First-principles data

CaHfMn2O6 in No. 146
functional: HSE
maximum magnitude of the atomic-sphere moment μ(Mn): 4.09 Bohr magnetons

F18Mn7 in No. 2
functional: HSE
maximum magnitude of the atomic-sphere moment μ(Mn): 4.16 Bohr magnetons

Tm-124 (Ba2Cu4O8Tm)
functional: HSE
remark: 4f moments left out
maximum magnitude of the atomic-sphere moment μ(Cu): 0.68 Bohr magnetons

DyFeO6Te in No. 163
functional: HSE
remark: 4f moments left out
maximum magnitude of the atomic-sphere moment μ(Fe): 4.06 Bohr magnetons